{"formula": "HfTa3Te", "sg": "P4/nmm", "xc": "r²SCAN+rVV10", "total magnetic moment [μB/formula unit]": 0.00}
{"formula": "Sr12Al14O33", "sg": "P1", "xc": "PBE0", "total magnetic moment [μB/formula unit]": 0.00}
{"formula": "LiMg26Se27", "sg": "Fm-3m", "xc": "B3LYP", "total magnetic moment [μB/formula unit]": 0.00}
{"formula": "Cr3AlO4Cl4", "sg": "Amm2", "xc": "rev-vdW-DF2", "remark": "another spin order may be lower", "total magnetic moment [μB/formula unit]": 9.0}
{"formula": "KRh2P2", "sg": "I4/mmm", "xc": "PBE", "total magnetic moment [μB/formula unit]": 0.00}
{"formula": "NaYCl4", "sg": "P2/m", "xc": "r²SCAN+rVV10", "total magnetic moment [μB/formula unit]": 0.00}
{"formula": "alpha-PbO2-type MnF2", "xc": "r²SCAN+U+rVV10", "total magnetic moment [μB/formula unit]": 0.00}
{"formula": "orthorhombic CaVO3", "sg": "Pnma", "xc": "r²SCAN+U", "total magnetic moment [μB/formula unit]": 0.00}
{"formula": "Ca2VO4", "sg": "I4/mmm", "xc": "r²SCAN+SOC", "remark": "other calculations of this phase find no net moment", "total magnetic moment [μB/formula unit]": 0.98}
{"formula": "Pb4TiO6", "sg": "Cc", "xc": "r2SCAN", "total magnetic moment [μB/formula unit]": 0.00}
{"formula": "PdIn2", "sg": "Fm-3m", "xc": "r2SCAN", "total magnetic moment [μB/formula unit]": 0.00}
{"formula": "NaAgCu2F8", "sg": "I-4", "xc": "r²SCAN+U", "total magnetic moment [μB/formula unit]": 0.00}
{"formula": "ZnTe", "sg": "F-43m", "xc": "r²SCAN+rVV10", "total magnetic moment [μB/formula unit]": 0.00}
{"formula": "BaFeNpO5", "sg": "C2/c", "xc": "r²SCAN+U", "total magnetic moment [μB/formula unit]": 5.00}
{"formula": "Cs2SnF4", "sg": "Pmmn", "xc": "r2SCAN", "total magnetic moment [μB/formula unit]": 0.00}
{"formula": "Rb2CuVCl6", "sg": "P-3m1", "xc": "PBEsol+SOC", "total magnetic moment [μB/formula unit]": 2.00}